Calculated properties

## Mg₁₂Zn₆Ga (R3̄)
DFT (r2SCAN) results
L* value: 95
a* coordinate in CIELAB color space: 0.00
CIE b*: 0.00
C*ab: 0.00

## NiCu₃ (R3̄m)
DFT (r2SCAN) results
mean Bader atomic volume of nickel: 11.2 Å^3
mean Bader atomic volume of copper: 11.1 Å^3

## CoRhIr2 (I-4m2)
DFT (r2SCAN) results
Bader partial charge averaged over Co sites: 0.55 e
Bader partial charge averaged over Rh sites: -0.04 e
Bader partial charge averaged over Ir sites: -0.25 e

## Ba₃AlAs₃ (Cmce)
DFT (r2SCAN) results
r2SCAN band gap without spin-orbit coupling: 0.94 eV

## CoSiF6·6H2O (P-1)
r²SCAN+U+rVV10 results
Co 3d orbital occupancy per atom: 7.2
centroid of the occupied Co 3d PDOS (E_VBM = 0): -1.91 eV
H 1s orbital occupancy per atom: 0.3
centroid of the occupied H 1s PDOS (E_VBM = 0): -7.84 eV
Si 3p orbital occupancy per atom: 0.6
centroid of the occupied Si 3p PDOS (E_VBM = 0): -6.60 eV

## Ca4Hf4O11 (Pm)
DFT (r2SCAN) results
one-dimensional rms displacement of Ca atoms at 298 K: 0.089 Å
one-dimensional rms displacement of Hf atoms at 298 K: 0.059 Å
one-dimensional rms displacement of O atoms at 298 K: 0.088 Å

## C₆H₁₀O₅ (C2)
r²SCAN + spin-orbit coupling results
magnitude of the valence-band spin splitting: 0.00 meV
SOC-induced conduction-band spin splitting: 0.00 meV

## KBaFe₃CoAs₄ (010) (Ccc2)
DFT (r2SCAN) results
workfunction: 1.40 eV

## Sc₂ZrZn₉ (R3̄m)
DFT (r2SCAN) results
product of resistivity and electron mean free path along the least favourable axis: 18.1 ×10⁻¹⁶ Ω m²

## copper tantalum sulfide (110) grown on gallium arsenide (110)
r²SCAN+rVV10 results
work of separation per unit area: 0.804 J/m²
minimum atom–atom distance between film and substrate: 2.30 Å
interface dipole potential: -0.320 eV

## Sn₅Sb₄Te (Immm)
r²SCAN+rVV10 results
Sb 5p-band center vs. EF (occupied states): -2.96 eV
Te 5s orbital occupancy per atom: 1.8
Te 5s-band center vs. EF (occupied states): -11.60 eV
Te 5p orbital occupancy per atom: 4.2
Te 5p-band center vs. EF (occupied states): -3.20 eV

## Na₂LiInBr₄ (Cmcm)
r²SCAN+rVV10 results
principal EFG component Vzz at the Na site: 0.24 ×10²¹ V/m²
asymmetry parameter of the electric field gradient at Na: 0.25
abs(CQ) for Na: 0.597 MHz
highest-frequency Na NQR line: 0.301 MHz
principal EFG component Vzz at the Li site: -0.008 ×10²¹ V/m²
asymmetry parameter of the electric field gradient at Li: 0.55

## RbFeMo₂O₈ (P3̄)
r²SCAN+U shifted to the HSE06 gap results
threshold energy for direct absorption of 1 per micrometer: 4.07 eV
theoretical absorption edge offset above Eg: 0.12 eV
threshold energy for direct absorption of 10 per micrometer: 4.36 eV
absorption coefficient at 589 nm from direct transitions: 0.00 per μm
ideal PCE at 0.5 μm absorber thickness (direct transitions only): 0.0 %

## ReNiSn (P4̄3m), 20 GPa
SCAN results
density of states N(E) averaged over approximately EF ± 0.4 eV: 0.746 states/eV per atom
spin polarisation of the electronic states near the Fermi level: 12.91 %
largest local magnetic moment (spin contribution): 0.580 μB

## LiCdWF₈ (I4̄)
r²SCAN+U results
onset of opposite-spin states below the top of the valence band: 2.36 eV
absolute difference between majority- and minority-spin CBM energies: 0.20 eV

## Ag₃Sc₃TiSe₈ (R3̄m)
DFT (r2SCAN) results
maximum polar LO phonon wavenumber: 288 cm^-1

## Zn₂SnGePAs₃ (P1)
MACE-MPA-0 (machine-learned potential) results
ΔEf: -0.18 eV atom⁻¹

## C₂₆H₁₈Cl₂N₂Pd (P1̄)
r²SCAN+rVV10 results
minimum hydrogen–carbon bond distance d_min: 1.08 Å
minimum nitrogen–carbon bond distance d_min: 1.35 Å
C–C nearest-neighbor distance: 1.37 Å
minimum nitrogen–palladium bond distance d_min: 2.05 Å
minimum palladium–chlorine bond distance d_min: 2.32 Å

## RaAc₂PdO₅ (P4/mbm)
DFT (r2SCAN) results
ΔEf: -2.81 eV atom⁻¹

## Mg₃NF₃ (Pm3̄m), valence-band holes
r²SCAN + spin-orbit coupling results
highest power factor normalised by the relaxation time at 300 K: 15 ×10¹⁰ W/(m K² s)
highest power factor normalised by the relaxation time at 600 K: 40 ×10¹⁰ W/(m K² s)
highest power factor normalised by the relaxation time at 900 K: 58 ×10¹⁰ W/(m K² s)

## Zn₃PBr₂Cl (Pm)
r²SCAN+rVV10 results
Cl 3p orbital occupancy per atom: 5.7
centroid of the occupied Cl 3p PDOS (E_VBM = 0): -3.59 eV

## MnV₂O₄ (Fd3̄m)
DFT (PBEsol) results
theoretical band-gap energy: 0.00 eV

## TlFe₂AuCl₈ (P1̄)
r²SCAN+U+rVV10 results
distance to the convex hull: 71 meV/atom
calculated density: 4.10 g/cm3
DFT+SOC formation energy: -0.874 eV atom⁻¹

## Ti4NbCo5 (P4/mmm), at 4.5 GPa
DFT (r2SCAN) results
relative volume change: -2.529 %